Calculations on electrons in antifluorite Rb2Se (Fm-3m) with r²SCAN with spin–orbit coupling yield a peak relaxation-time-normalized power factor at room temperature of 2.4 ×10¹⁰ W/(m K² s), a peak relaxation-time-normalized power factor at 600 K of 6.6 ×10¹⁰ W/(m K² s) and a peak relaxation-time-normalized power factor at 900 K of 12 ×10¹⁰ W/(m K² s).
Calculations on conduction electrons in BeZnS2 (P-4m2) with r²SCAN with spin–orbit coupling yield a peak relaxation-time-normalized power factor at room temperature of 8.4 ×10¹⁰ W/(m K² s), a peak relaxation-time-normalized power factor at 600 K of 27 ×10¹⁰ W/(m K² s) and a peak relaxation-time-normalized power factor at 900 K of 54 ×10¹⁰ W/(m K² s).
Calculations on conduction electrons in YSeF (P21/m) with HSE06 with spin–orbit coupling yield a peak relaxation-time-normalized power factor at room temperature of 11 ×10¹⁰ W/(m K² s), a peak relaxation-time-normalized power factor at 600 K of 23 ×10¹⁰ W/(m K² s) and a peak relaxation-time-normalized power factor at 900 K of 30 ×10¹⁰ W/(m K² s).
Calculations on holes in SnCdGeAsP (P1) with HSE06 with spin–orbit coupling yield a (PF/τ)_max (300 K, abs(S) ≥ 100 μV/K) of 3.6 ×10¹⁰ W/(m K² s), a (PF/τ)_max (600 K, abs(S) ≥ 100 μV/K) of 18 ×10¹⁰ W/(m K² s) and a (PF/τ)_max (900 K, abs(S) ≥ 100 μV/K) of 42 ×10¹⁰ W/(m K² s).
With r²SCAN with spin–orbit coupling, we obtain for holes in ordered InAs0.5P0.5 (P-4m2) (remark: The undoped crystal's own electrons and holes change the coefficient by 10 μV/K or more up to 10¹⁸ per cm³ at 600 K and up to 10¹⁹ at 900 K, and the second set's often at heavier doping and lower temperature too. Those values hang on the gap, and on giving electrons and holes the same relaxation time. r2SCAN usually makes a gap too narrow. HSE06 gives these bands a gap of 0.81 eV) a peak relaxation-time-normalized power factor at room temperature of 9.8 ×10¹⁰ W/(m K² s), a peak relaxation-time-normalized power factor at 600 K of 34 ×10¹⁰ W/(m K² s) and a peak relaxation-time-normalized power factor at 900 K of 66 ×10¹⁰ W/(m K² s).
With HSE06 with spin–orbit coupling, we obtain for holes in monoclinic SiP2O7 (remark: The holes are so heavy that they may hop rather than move in bands, which the calculation assumes) a peak relaxation-time-normalized power factor at room temperature of 6.9 ×10¹⁰ W/(m K² s), a peak relaxation-time-normalized power factor at 600 K of 6.3 ×10¹⁰ W/(m K² s) and a peak relaxation-time-normalized power factor at 900 K of 5.8 ×10¹⁰ W/(m K² s).
Calculations on conduction electrons in Sr2H3I (P-3m1) with HSE06 with spin–orbit coupling yield a peak relaxation-time-normalized power factor at room temperature of 38 ×10¹⁰ W/(m K² s), a peak relaxation-time-normalized power factor at 600 K of 98 ×10¹⁰ W/(m K² s) and a peak relaxation-time-normalized power factor at 900 K of 140 ×10¹⁰ W/(m K² s).
Calculations on holes in CuN3 (I41/amd) with HSE06 with spin–orbit coupling yield a peak relaxation-time-normalized power factor at room temperature of 7.7 ×10¹⁰ W/(m K² s), a peak relaxation-time-normalized power factor at 600 K of 22 ×10¹⁰ W/(m K² s) and a peak relaxation-time-normalized power factor at 900 K of 46 ×10¹⁰ W/(m K² s).
With HSE06 with spin–orbit coupling, we obtain for conduction electrons in ordered HfSe0.5S1.5 (P-3m1) a peak relaxation-time-normalized power factor at room temperature of 15 ×10¹⁰ W/(m K² s), a peak relaxation-time-normalized power factor at 600 K of 49 ×10¹⁰ W/(m K² s) and a peak relaxation-time-normalized power factor at 900 K of 85 ×10¹⁰ W/(m K² s).
Calculations on electrons in MgBe2P2 (P-3m1) with r²SCAN with spin–orbit coupling yield a peak relaxation-time-normalized power factor at room temperature of 4.9 ×10¹⁰ W/(m K² s), a peak relaxation-time-normalized power factor at 600 K of 14 ×10¹⁰ W/(m K² s) and a peak relaxation-time-normalized power factor at 900 K of 38 ×10¹⁰ W/(m K² s).
Calculations on electrons in AgBi2CuO2Se2 (P-4m2) with HSE06 with spin–orbit coupling yield a peak relaxation-time-normalized power factor at room temperature of 3.3 ×10¹⁰ W/(m K² s), a peak relaxation-time-normalized power factor at 600 K of 13 ×10¹⁰ W/(m K² s) and a peak relaxation-time-normalized power factor at 900 K of 31 ×10¹⁰ W/(m K² s).
With HSE06 with spin–orbit coupling, we obtain for conduction electrons in Ti2La2O5Se2 (C2/m) a peak relaxation-time-normalized power factor at room temperature of 5.0 ×10¹⁰ W/(m K² s) and a peak relaxation-time-normalized power factor at 900 K of 25 ×10¹⁰ W/(m K² s).
Calculations on holes in ordered In0.75Al0.25As (P-43m) with r²SCAN with spin–orbit coupling (remark: The undoped crystal's own electrons and holes change the coefficient by 10 μV/K or more up to 10¹⁸ per cm³ at 900 K, and the second set's often at heavier doping and lower temperature too. Those values hang on the gap, and on giving electrons and holes the same relaxation time. r2SCAN usually makes a gap too narrow. HSE06 gives these bands a gap of 0.93 eV) yield a (PF/τ)_max (300 K, abs(S) ≥ 100 μV/K) of 8.0 ×10¹⁰ W/(m K² s) and a (PF/τ)_max (600 K, abs(S) ≥ 100 μV/K) of 32 ×10¹⁰ W/(m K² s).
Calculations on electrons in Ba2Ca2P2S (I4/mmm) with HSE06 with spin–orbit coupling yield a peak relaxation-time-normalized power factor at room temperature of 3.3 ×10¹⁰ W/(m K² s), a peak relaxation-time-normalized power factor at 600 K of 9.0 ×10¹⁰ W/(m K² s) and a peak relaxation-time-normalized power factor at 900 K of 15 ×10¹⁰ W/(m K² s).
With r²SCAN with spin–orbit coupling, we obtain for holes in 2H-ScCuO2 (P63/mmc) a peak relaxation-time-normalized power factor at room temperature of 49 ×10¹⁰ W/(m K² s), a peak relaxation-time-normalized power factor at 600 K of 69 ×10¹⁰ W/(m K² s) and a peak relaxation-time-normalized power factor at 900 K of 77 ×10¹⁰ W/(m K² s).
Calculations on holes in GaAlAsP (R3m) with r²SCAN with spin–orbit coupling yield a (PF/τ)_max (300 K, abs(S) ≥ 100 μV/K) of 9.8 ×10¹⁰ W/(m K² s) and a (PF/τ)_max (600 K, abs(S) ≥ 100 μV/K) of 39 ×10¹⁰ W/(m K² s).